Simulation summary

Task: estimate the r2SCAN+U+rVV10 result for sodium copper cobalt chloride (NaCuCo2Cl6) (C2/c).
Answer: atomic volume 23.3 A^3/atom

Task: estimate the r2SCAN meta-GGA result for intermetallic Ti2MoIn (Fm-3m).
Answer: atomic volume 17.1 A^3/atom

Task: estimate the r2SCAN+U result for CsTlNpBr6 (P-31c).
Answer: average Bader charge of Cs 0.88 e, average Bader charge of Tl 0.76 e, average Bader charge of Np 2.18 e and average Bader charge of Br -0.64 e

Q: What does r2SCAN+rVV10 with HSE06 band edges give for N at the Te position (NTe) in Sb2Te2S (R-3m) (defect formation energy minimized over growth conditions)?
A: The midgap formation energy is 2.53 eV.